- Y$_4$Fe$_4$BC$_3$ (I4mm): DFT-PBEsol unit-cell volume (Z = 2) 351.3 Å³